Computed values

Compound & Space group & Case & Functional & Remark & Result & measured \\
\hline
europium iron arsenide (EuFe2As2) & I4/mmm & - & DFT-r2SCAN & - & direction-averaged coefficient of linear thermal expansion (CLTE) at room temperature 14.8 ppm/°C; mean CLTE, 300 K to 1000 K 14.7 ppm/°C; coefficient of thermal expansion at room temperature in the full quasiharmonic approximation 15.9 ppm/°C; thermal expansivity due to electrons -0.5 ppm/°C; average Gruneisen parameter at room temperature 1.26; thermal pressure coefficient γV at room temperature 2.6 MPa/K & - \\
NiCo4Pd & P3m1 & on the lattice of PtCo4Pd & OFR2 & - & net magnetic moment μ 1.33 μ_B/atom & - \\
Sc2BaAs2 & I4/mmm & - & r2SCAN+rVV10 & - & Drude plasma frequency 1.43 eV; Fermi-surface rms average of vF 2.33 ×10⁵ m/s; ρ0 × λ 65.0 ×10⁻¹⁶ Ω m²; plasma frequency along the direction where it is lowest 0.72 eV; maximum plasma energy ħω_p 1.67 eV; product of resistivity and electron mean free path along the most favourable axis 48.1 ×10⁻¹⁶ Ω m² & - \\
Pd20Sb7 & R-3 & - & DFT-r2SCAN & - & reflectivity at 450 nm 45 %; reflectivity at 550 nm 53 %; reflectivity at 633 nm 56 %; reflectivity at 650 nm 56 % & - \\
Cd4Zn2SeTe5 & P3m1 & +3% biaxial strain in the (0001) plane & Stillinger-Weber (force field) & - & lowest ω_opt(Γ) (< 0 if imaginary) 25.65 1/cm & - \\
IrCdBa3O6 & R-3c & - & DFT-r2SCAN & - & net magnetic moment μ 0.09 μ_B/atom & - \\
NiPt on amorphous HfO2 & - & - & r2SCAN with HSE06 band edges & a learned potential made the glass; doubtful & ΦBp 3.05 eV & - \\
GaAsO4 & I-4 & - & DFT-r2SCAN & - & modulus of elasticity in shear 15.5 GPa; tensile modulus 38.6 GPa; Poisson's ratio ν 0.24; ρ 3.57 g cm⁻³; incompressibility K 24.6 GPa; elastic anisotropy index Aᵁ 0.99 & GaAsO4 (hexagonal, P3121): density 4.2 g/cm³ \\
Al4PAs3 & P-4m2 & - & PBEsol+SOC & - & calculated lowest direct bandgap 1.231 eV & - \\
Ga2IrRuLa & I-4m2 & - & MACE-MPA-0 (machine-learned potential) & - & bulk modulus 95 GPa & - \\
HfPt2S2Se4 & P-3m1 & - & r2SCAN+D3(BJ) & - & ΔHf -0.92 eV/atom & - \\
Pd(001) on a layered boron nitride-type BN(0001) substrate & - & - & r2SCAN+rVV10 & this method failed its lab check & work of separation 0.66 J/m^2; work of adhesion (limited to the metal's work of cohesion) 0.66 J/m^2; θc 133 deg & - \\